DFT results

We ran r2SCAN on triclinic AgCu₃ (P1̄, triclinic) and found that its electronic density of states at the Fermi level N(E_F) is 0.27 per eV per atom.
We ran r2SCAN on rhombohedral Rh₃Ca₂As (R3̄m, rhombohedral) and found that its electronic density of states at the Fermi level N(E_F) is 0.48 per eV per atom.
When tetragonal Cu₂Mg₉Y (I4₁/amd, tetragonal) is calculated with r2SCAN, the electronic density of states at the Fermi level N(E_F) is 0.36 per eV per atom.
We ran r2SCAN on cubic PdFe₄Ta (F4̄3m, cubic) and found that its electronic density of states at the Fermi level N(E_F) is 0.33 per eV per atom.
When orthorhombic ZnCo₆Hf₅ (Immm, orthorhombic) is calculated with r2SCAN, the electronic density of states at the Fermi level N(E_F) is 0.32 per eV per atom.
We ran r2SCAN on tetragonal GaMnSi (I4/mmm, tetragonal) and found that its electronic density of states at the Fermi level N(E_F) is 0.42 per eV per atom.
When tetragonal SnNb₁₄Ti (P4/mmm, tetragonal) is calculated with r2SCAN, the electronic density of states at the Fermi level N(E_F) is 1.18 per eV per atom.
We ran r2SCAN on triclinic IrTi₆N (P1̄, triclinic) and found that its electronic density of states at the Fermi level N(E_F) is 0.65 per eV per atom.
When Ag4SbTe4 (C2/m) is calculated with r²SCAN+rVV10, the electronic density of states at the Fermi level N(E_F) is 0.35 per eV per atom.
We ran r2SCAN on tetragonal CoMnYB₂ (I4̄m2, tetragonal) and found that its electronic density of states at the Fermi level N(E_F) is 0.35 per eV per atom.
We ran r2SCAN on tetragonal GaCo₄Mn₁₅ (P4/mmm, tetragonal) and found that its electronic density of states at the Fermi level N(E_F) is 0.76 per eV per atom.
We ran r2SCAN on tetragonal Sn₂Ir₂Ba (P4/nmm, tetragonal) and found that its electronic density of states at the Fermi level N(E_F) is 0.53 per eV per atom.
We ran r2SCAN on tetragonal GaZn₂Pd₄Hf (P4/mmm, tetragonal) and found that its electronic density of states at the Fermi level N(E_F) is 0.45 per eV per atom.
When Zr3Nb2Ir3 (P63/mcm) is calculated with r2SCAN, the electronic density of states at the Fermi level N(E_F) is 0.85 per eV per atom.
When Zr2VTe4 (C2/m) is calculated with r²SCAN+rVV10, the electronic density of states at the Fermi level N(E_F) is 0.37 per eV per atom.
When orthorhombic Zn₉Ag₂Mg₃ (Immm, orthorhombic) is calculated with r2SCAN, the electronic density of states at the Fermi level N(E_F) is 0.29 per eV per atom.
We ran r²SCAN+rVV10 on monoclinic Pd₃Nb₄Se₁₂ (C2/m, monoclinic) and found that its electronic density of states at the Fermi level N(E_F) is 0.33 per eV per atom.
We ran r2SCAN on Ca3InO (P63/mmc) and found that its electronic density of states at the Fermi level N(E_F) is 0.35 per eV per atom.
When tetragonal Pd₂LaGeP (I4mm, tetragonal) is calculated with r2SCAN, the electronic density of states at the Fermi level N(E_F) is 0.38 per eV per atom.
We ran r2SCAN on rhombohedral AlZnPd₂Sc₄ (R3̄m, rhombohedral) and found that its electronic density of states at the Fermi level N(E_F) is 0.61 per eV per atom.
When rhombohedral Zn₈RhCa₃ (R3m, rhombohedral) is calculated with r2SCAN, the electronic density of states at the Fermi level N(E_F) is 0.41 per eV per atom.
We ran r2SCAN on tetragonal Pt₂AcSi₂ (P4/nmm, tetragonal) and found that its electronic density of states at the Fermi level N(E_F) is 0.51 per eV per atom.
We ran r2SCAN on MgRh7 (Fm-3m) and found that its electronic density of states at the Fermi level N(E_F) is 0.98 per eV per atom.
When monoclinic Ga₃CoY₂ (Cm, monoclinic) is calculated with r2SCAN, the electronic density of states at the Fermi level N(E_F) is 0.44 per eV per atom.
When cubic InPr₃O (Pm3̄m, cubic) is calculated with r2SCAN, the electronic density of states at the Fermi level N(E_F) is 0.46 per eV per atom.
When orthorhombic AuPd₅Sc₆ (Cmmm, orthorhombic) is calculated with r2SCAN, the electronic density of states at the Fermi level N(E_F) is 0.63 per eV per atom.
When triclinic WMn₂Se₄ (P1, triclinic) is calculated with r2SCAN, the electronic density of states at the Fermi level N(E_F) is 0.25 per eV per atom.
We ran r2SCAN on hexagonal InZnSc (P6₃/mmc, hexagonal) and found that its electronic density of states at the Fermi level N(E_F) is 0.55 per eV per atom.
We ran r2SCAN on SrLaAu3 (Cmcm) and found that its electronic density of states at the Fermi level N(E_F) is 0.49 per eV per atom.
We ran r2SCAN on hexagonal AlMg₁₅ (P6̄m2, hexagonal) and found that its electronic density of states at the Fermi level N(E_F) is 0.37 per eV per atom.
When orthorhombic Sn₂RhMg₄ (Cmmm, orthorhombic) is calculated with r2SCAN, the electronic density of states at the Fermi level N(E_F) is 0.28 per eV per atom.
When tetragonal WTi₃C₄ (I4/mmm, tetragonal) is calculated with r2SCAN, the electronic density of states at the Fermi level N(E_F) is 0.27 per eV per atom.